hexagonal Ag1 In1 Sc1 (P-6m2)
functional: r2SCAN
interband ε2 (3 eV): 11
interband ε2 (5 eV): 7.1